HoSH [P6̄m2]; DFT (PBEsol); cell volume V (Z = 1) 42.72 Å³
LiMnPO₄ [I4̄]; PW91; cell volume V (14 atoms) 178.5 Å³; volume per atom 12.75 Å³
K₃InSb₂ [Ibam]; r2SCAN+rVV10; cell volume V 933.1 Å³; number of formula units Z 4
CdAl2 [Fm-3m]; hybrid DFT (HSE06); cell volume V (12 atoms) 255.4 Å³
Li4PtAg [P-3m1]; DFT (r2SCAN); cell volume V 86.94 Å³; number of formula units Z 1
Ru2GeZn [P4/mmm]; DFT (r2SCAN); cell volume V (Z = 1) 53.83 Å³
Ta₄Pd [Fmmm]; DFT (r2SCAN); cell volume V 347.7 Å³; number of formula units Z 4
Rb₂Pd₃Se₄ [Fmmm]; rMS-RPBEl; cell volume V 1109 Å³; number of formula units Z 4
LiTlCaO₃ [Imm2]; DFT (r2SCAN); cell volume V (Z = 2) 152.4 Å³
LuGa₂Al [Cmcm]; DFT (r2SCAN); cell volume V 293.1 Å³; number of atoms in the cell 16
CuZnIn [F-43m]; DFT (PBEsol); cell volume V 212.3 Å³; number of atoms in the cell 12
MgTiF₆ [R3̄]; PET-OMat-S (machine-learned potential) (remark: doubtful: this method may have relaxed the cell to another structure than the given one); cell volume V (hexagonal axes) 353.1 Å³; number of formula units Z 3
TmCuTe₂ [P3m1]; r2SCAN+rVV10; cell volume V 108.2 Å³; number of formula units Z 1
C16H8S3 [P212121]; r2SCAN+D3(BJ); cell volume V 1195 Å³; number of formula units Z 4; volume per atom 11.06 Å³
Ca₄Y₂Ni₁₆Si₇ [I4/mmm]; DFT (r2SCAN); cell volume V 799.8 Å³; number of atoms in the cell 58
Ga3AlN4 [P3m1]; PET-OMat-S (machine-learned potential); cell volume V 91.75 Å³; number of formula units Z 1